When Pt3YP (P4mm, No. 99) is calculated with r2SCAN, the basal-plane resistivity due to electron-phonon scattering at 300 K is 34.59 uOhm cm, the phonon resistivity ρ_ph parallel to c at T = 300 K is 28.40 uOhm cm, the λ_ep is 0.483 and the average distance an electron travels between collisions at 300 K is 5.617 nm.

When SnV2 (I4/mmm, No. 139) is calculated with PBEsol, the basal-plane resistivity due to electron-phonon scattering at 300 K is 20.66 uOhm cm, the phonon resistivity ρ_ph parallel to c at T = 300 K is 25.13 uOhm cm, the λ_ep is 0.324 and the average distance an electron travels between collisions at 300 K is 6.533 nm.